AgIO3 in Pca21 by r2SCAN+D4 → unit cell volume 609.6 Å³, number of atoms in the cell 40